Computed values

Sr3CaY3Se8 (R-3m, No. 166) | r2SCAN+rVV10 | E_above_hull 46 meV per atom | cohesive energy of the solid 5.09 eV per atom | N(E_F) 0.21 per eV per atom | bare electronic specific heat coefficient γ 7.5 mJ/(mol K²) | density ρ 4.73 g/cm3
CaRuCuSi2 (I-4m2) | r2SCAN | E_above_hull 63 meV per atom | cohesive energy of the solid 4.87 eV per atom | N(E_F) 0.51 per eV per atom | bare electronic specific heat coefficient γ 6.05 mJ/(mol K²) | density ρ 5.31 g/cm3
Y3Ni2Sn4 (C2/m, No. 12) | r2SCAN | E_above_hull 89 meV per atom | cohesive energy of the solid 4.46 eV per atom | N(E_F) 0.45 per eV per atom | bare electronic specific heat coefficient γ 9.63 mJ/(mol K²) | density ρ 6.78 g/cm3 | spin-orbit-corrected formation energy per atom -0.605 eV per atom
VRuSi (Ima2, No. 46) | r2SCAN | E_above_hull 52 meV per atom | cohesive energy of the solid 5.80 eV per atom | N(E_F) 0.56 per eV per atom | bare electronic specific heat coefficient γ 3.96 mJ/(mol K²) | density ρ 7.42 g/cm3
Mg3Ir3Si8 (F-43m) | r2SCAN | E_above_hull 3 meV per atom | cohesive energy of the solid 5.04 eV per atom | N(E_F) 0.41 per eV per atom | bare electronic specific heat coefficient γ 13.4 mJ/(mol K²) | density ρ 6.39 g/cm3 | spin-orbit-corrected formation energy per atom -0.479 eV per atom
ScNbGe (I4/mmm, No. 139) | r2SCAN | E_above_hull 20 meV per atom | cohesive energy of the solid 5.48 eV per atom | N(E_F) 0.74 per eV per atom | bare electronic specific heat coefficient γ 5.22 mJ/(mol K²) | density ρ 6.18 g/cm3
BaYNi10 (Pmmm) | r2SCAN | E_above_hull 69 meV per atom | cohesive energy of the solid 4.47 eV per atom | N(E_F) 0.77 per eV per atom | bare electronic specific heat coefficient γ 21.7 mJ/(mol K²) | density ρ 8.01 g/cm3
CaRh3Ge7 (R-3c, No. 167) | r2SCAN | E_above_hull 33 meV per atom | cohesive energy of the solid 4.60 eV per atom | N(E_F) 0.25 per eV per atom | bare electronic specific heat coefficient γ 6.5 mJ/(mol K²) | density ρ 7.69 g/cm3
CeU3O8 (Cmmm, No. 65) | r2SCAN+U | E_above_hull 0.0 meV per atom | N(E_F) 0.09 per eV per atom | bare electronic specific heat coefficient γ 2.5 mJ/(mol K²) | density ρ 9.93 g/cm3
CrV2Te4 (Cm, No. 8) | r2SCAN | E_above_hull 2 meV per atom | cohesive energy of the solid 3.69 eV per atom | N(E_F) 0.35 per eV per atom | bare electronic specific heat coefficient γ 5.74 mJ/(mol K²) | density ρ 6.35 g/cm3 | spin-orbit-corrected formation energy per atom -0.550 eV per atom
Ca3LaS4 (Cmmm, No. 65) | r2SCAN | E_above_hull 48 meV per atom | cohesive energy of the solid 5.16 eV per atom | N(E_F) 0.25 per eV per atom | bare electronic specific heat coefficient γ 4.64 mJ/(mol K²) | density ρ 3.39 g/cm3
YRhAl5 (P4/mmm, No. 123) | r2SCAN | E_above_hull 26 meV per atom | cohesive energy of the solid 4.60 eV per atom | N(E_F) 0.26 per eV per atom | bare electronic specific heat coefficient γ 4.27 mJ/(mol K²) | density ρ 4.31 g/cm3
In2S (R-3m) | r2SCAN+rVV10 | E_above_hull 84 meV per atom | cohesive energy of the solid 3.18 eV per atom | N(E_F) 0.29 per eV per atom | bare electronic specific heat coefficient γ 2.04 mJ/(mol K²) | density ρ 5.89 g/cm3; vs measured: In2S (phase not stated): density = 5.87 g/cm³
YFeGe (I4/mmm, No. 139) | r2SCAN | E_above_hull 125 meV per atom | cohesive energy of the solid 4.75 eV per atom | N(E_F) 0.55 per eV per atom | bare electronic specific heat coefficient γ 3.87 mJ/(mol K²) | density ρ 6.34 g/cm3
Ca4Au5In (P4/mmm) | r2SCAN | E_above_hull 92 meV per atom | cohesive energy of the solid 3.50 eV per atom | N(E_F) 0.58 per eV per atom | bare electronic specific heat coefficient γ 13.7 mJ/(mol K²) | density ρ 9.15 g/cm3 | spin-orbit-corrected formation energy per atom -0.715 eV per atom
Zr3GeP (Cmcm) | r2SCAN | E_above_hull 78 meV per atom | cohesive energy of the solid 5.93 eV per atom | N(E_F) 0.66 per eV per atom | bare electronic specific heat coefficient γ 7.75 mJ/(mol K²) | density ρ 6.24 g/cm3